Computed values

We ran r2SCAN on ScGaMoO₆ in P4₂nm and found that its theoretical least direct gap is 1.88 eV. When Rb2NaCmF6 in I4/m is calculated with HSE06, the theoretical least direct gap is 6.09 eV and the theoretical band gap with spin-orbit coupling is 5.31 eV. When C₁₅H₁₈ClNO₂ in P2₁ is calculated with r2SCAN+rVV10, the theoretical least direct gap is 4.01 eV. When RbRu2(P2O7)2 in P-1 is calculated with HSE06, the theoretical least direct gap is 1.09 eV.